First-principles data

## InAsSe3 (Cmc21), N atom occupying a Se lattice site (NSe), 4a site (0, 0.42, 0.32), most favorable growth conditions for the defect
r2SCAN+rVV10 with HSE06 band edges results
E_f(q = +1, EF = E_VBM): 3.81 eV
E_f(q = 0, EF = E_VBM): 3.23 eV
E_f(q = -1, EF = E_VBM): 3.24 eV

## MoSi2-type Ti2Pd (I4/mmm)
optB86b-vdW results
mean density of states in a window of roughly ±0.2 eV centred on EF: 0.637 states/eV per atom
avg. Fermi velocity vF: 4.144 10⁵ m/s

## zinc-blende CdTe (F-43m), As on Te's site
HSE06 results
remark: shallow levels aren't counted
minimum stable charge: -1 e

## Mg2Ag3In (Cmmm)
r2SCAN results
principal component of the electric field gradient at the indium site: -2.85 ×10²¹ V/m²
asymmetry parameter η of the In EFG tensor: 0.72
In quadrupolar coupling constant CQ (absolute value): 53.3 MHz
highest ν_NQR(In): 8.49 MHz

## AgGa(SO4)2 (C2/m)
r2SCAN results
mean atomic volume: 12.3 Å3/atom

## Ni3B (Pnma), (031) surface, no spin
r2SCAN+rVV10 results
workfunction: 5.20 eV

## Ba2Ta6O15(TeO3)2 (C2/m), electron carriers
HSE06 + spin-orbit coupling results
thermoelectric power at 900 K and a carrier density of 1e+18 cm⁻³: -749 μV/K
thermoelectric power at 900 K and a carrier density of 1e+19 cm⁻³: -551 μV/K
thermoelectric power at 900 K and a carrier density of 1e+20 cm⁻³: -355 μV/K
thermoelectric power at 900 K and a carrier density of 1e+21 cm⁻³: -168 μV/K

## RhTaMoO7 (P21)
r2SCAN+rVV10 results
magnetic moment per atom: 0.00 Bohr magnetons per atom

## BaRuTaO6 (P312)
r2SCAN results
electron effective mass: 6.50 m₀

## PdCu6Sn (P-6m2)
r2SCAN results
mean atomic volume: 13.1 Å3/atom

## BeGa2GeN4 (Pc)
HSE06 results
calculated minimum direct energy gap: 4.08 eV

## junction between AlSb0.875As0.125 and InSb0.4375As0.5625, strained to GaSb (001)
HSE06 + spin-orbit coupling results
remark: a layer has next to no gap
conduction band offset Ec(second layer) − Ec(first layer): -1.16 eV
valence band offset Ev(first layer) − Ev(second layer): -0.314 eV
calculated band gap Eg of the first layer: 1.51 eV
calculated band gap Eg of the second layer: 0.0393 eV

## Na3RhF6 (Fm-3m)
HSE06 results
calculated minimum direct energy gap: 4.64 eV

## Ca3MgAu6Ge4 (Imm2)
r2SCAN results
C_abs/V of a small sphere in water (400–700 nm): 13 μm²/μm³
C_abs/V of a small sphere in water (700–1350 nm): 5.4 μm²/μm³

## yttrium metaborate (YB3O6) (Ibam)
r2SCAN results
minimum B–O interatomic distance: 1.33 Å
minimum Y–O interatomic distance: 2.38 Å

## junction between Ge0.4375Si0.5625 and Ge, strained to Ge0.4375Si0.5625 (001)
HSE06 + spin-orbit coupling results
conduction band offset Ec(second layer) − Ec(first layer): 0.281 eV
valence band offset Ev(first layer) − Ev(second layer): -0.590 eV
calculated band gap Eg of the first layer: 0.981 eV
calculated band gap Eg of the second layer: 0.672 eV

## CdGaAsS (R3m), C atom occupying an As lattice site (CAs)
DD-RSH-CAM results
(0/−1) level relative to the valence band maximum: 0.04 eV
(0/−1) level's depth below the conduction band minimum: 1.59 eV

## Tb6Ni2Ga (Immm)
r2SCAN results
bulk modulus K: 60 GPa

## Al5As2Sb3 (Imm2)
PBEsol results
lowest zone-centre optic mode frequency (negative when imaginary): 54.61 cm⁻¹

## V4Ru4Pt5 (I4/m)
r2SCAN results
ωp: 3.30 eV
rms electron group velocity at EF: 2.81 ×10⁵ m/s
resistivity–mean free path product (ρλ): 13.7 ×10⁻¹⁶ Ω m²
ħω_p,min: 3.08 eV
max. plasma freq.: 3.69 eV
resistivity scaling figure of merit ρλ for the best axis: 10.5 ×10⁻¹⁶ Ω m²

## U2ZrS5 (Pnma), at 300 kelvin
r2SCAN results
lattice thermal conductivity: 2.3 W/m-K
κ_lat without phonon-isotope scattering: 2.3 W/m-K
lattice thermal conductivity including grain-boundary scattering (100 nm grains): 1.5 W/m-K
lattice contribution to the thermal diffusivity: 1.3 mm²/s
isochoric heat capacity Cv: 1.80 MJ/(m³ K)
heat-capacity-weighted mean anharmonic linewidth relative to frequency (%): 1.9

## BaAg2GeSe2S2 (C2)
r2SCAN+rVV10 results
average Bader charge of Ag: 0.33 e
average Bader charge of Ba: 1.51 e
average Bader charge of Ge: 1.24 e
average Bader charge of Se: -0.78 e
average Bader charge of S: -0.93 e

## Ba2LaSbO6 (Fm-3m)
r2SCAN results
⟨V_Bader⟩(Ba): 24.4 Å3
⟨V_Bader⟩(La): 17.1 Å3
⟨V_Bader⟩(Sb): 8.8 Å3
⟨V_Bader⟩(O): 14.7 Å3

## PtNi3Si2 (P4mm)
HSE06 results
E_f: -0.65 eV per atom